DFT results

CrVO4-type InVO4, +2% (001) biaxial strain / HSE06+BSE / electron–hole binding energy of the lowest direct excitonic state 1.192 eV / lowest dipole-allowed exciton energy 3.863 eV / n_BSE(589 nm) 2.072